We ran DFT-r2SCAN on PtAu(SO4)2 (C2/m) and found that its ⟨V_Bader⟩(Pt) is 14.9 Å^3, its ⟨V_Bader⟩(Au) is 28.5 Å^3, its ⟨V_Bader⟩(S) is 3.7 Å^3 and its ⟨V_Bader⟩(O) is 14.5 Å^3.

We ran DFT-r2SCAN on Hf2GaN (P63/mmc) and found that its ⟨V_Bader⟩(Hf) is 13.8 Å^3, its ⟨V_Bader⟩(Ga) is 22.0 Å^3 and its ⟨V_Bader⟩(N) is 11.8 Å^3.

We ran DFT-r2SCAN on Pt4AgBi (F-43m) and found that its ⟨V_Bader⟩(Pt) is 18.1 Å^3, its ⟨V_Bader⟩(Ag) is 17.0 Å^3 and its ⟨V_Bader⟩(Bi) is 19.6 Å^3.

When Pd8Zn2P (P4/mmm) is calculated with DFT-r2SCAN, the ⟨V_Bader⟩(Pd) is 15.8 Å^3, the ⟨V_Bader⟩(Zn) is 11.4 Å^3 and the ⟨V_Bader⟩(P) is 12.0 Å^3.

We ran DFT-r2SCAN on LiTlGeF6 (P312) and found that its ⟨V_Bader⟩(Li) is 3.0 Å^3, its ⟨V_Bader⟩(Tl) is 31.9 Å^3, its ⟨V_Bader⟩(Ge) is 5.5 Å^3 and its ⟨V_Bader⟩(F) is 15.3 Å^3.

We ran DFT-r2SCAN on europous fluoride (EuF2) (Fm-3m) and found that its ⟨V_Bader⟩(Eu) is 18.3 Å^3 and its ⟨V_Bader⟩(F) is 15.3 Å^3.

When C12H12Cl4CuN2 (P-1) is calculated with r²SCAN+rVV10, the ⟨V_Bader⟩(N) is 13.2 Å^3, the ⟨V_Bader⟩(H) is 5.1 Å^3, the ⟨V_Bader⟩(Cu) is 12.3 Å^3, the ⟨V_Bader⟩(C) is 9.9 Å^3 and the ⟨V_Bader⟩(Cl) is 31.5 Å^3.

We ran DFT-r2SCAN on ScHfCu4 (F-43m) and found that its ⟨V_Bader⟩(Sc) is 11.0 Å^3, its ⟨V_Bader⟩(Hf) is 15.9 Å^3 and its ⟨V_Bader⟩(Cu) is 15.3 Å^3.

When Pu(HSO4)2(SO4) (P-1) is calculated with r²SCAN+U, the ⟨V_Bader⟩(Pu) is 14.8 Å^3, the ⟨V_Bader⟩(H) is 1.5 Å^3, the ⟨V_Bader⟩(S) is 3.4 Å^3 and the ⟨V_Bader⟩(O) is 14.9 Å^3.

When NdFe4Sb12 skutterudite is calculated with DFT-r2SCAN, the ⟨V_Bader⟩(Nd) is 21.3 Å^3, the ⟨V_Bader⟩(Fe) is 13.4 Å^3 and the ⟨V_Bader⟩(Sb) is 25.9 Å^3.

When Rb4RuO5 (C2) is calculated with DFT-r2SCAN, the ⟨V_Bader⟩(Rb) is 26.7 Å^3, the ⟨V_Bader⟩(Ru) is 11.2 Å^3 and the ⟨V_Bader⟩(O) is 17.1 Å^3.

We ran r²SCAN+rVV10 on K3US4 (P2/c) and found that its ⟨V_Bader⟩(K) is 21.6 Å^3, its ⟨V_Bader⟩(U) is 18.8 Å^3 and its ⟨V_Bader⟩(S) is 35.3 Å^3.

When LaCu2SnN (Cmcm) is calculated with DFT-r2SCAN, the ⟨V_Bader⟩(La) is 20.0 Å^3, the ⟨V_Bader⟩(Cu) is 15.1 Å^3, the ⟨V_Bader⟩(Sn) is 24.9 Å^3 and the ⟨V_Bader⟩(N) is 12.8 Å^3.

When Pd3ZnB (Cmmm) is calculated with DFT-r2SCAN, the ⟨V_Bader⟩(Pd) is 16.5 Å^3, the ⟨V_Bader⟩(Zn) is 12.5 Å^3 and the ⟨V_Bader⟩(B) is 6.3 Å^3.

We ran r²SCAN+rVV10 on C12H8N2O9P2VZn2 (P-1) and found that its ⟨V_Bader⟩(N) is 13.3 Å^3, its ⟨V_Bader⟩(H) is 6.1 Å^3, its ⟨V_Bader⟩(Zn) is 10.5 Å^3, its ⟨V_Bader⟩(V) is 8.3 Å^3, its ⟨V_Bader⟩(C) is 10.0 Å^3 and its ⟨V_Bader⟩(P) is 2.8 Å^3.

When MnFe3 (I4/mmm) is calculated with DFT-r2SCAN, the ⟨V_Bader⟩(Mn) is 12.0 Å^3 and the ⟨V_Bader⟩(Fe) is 12.8 Å^3.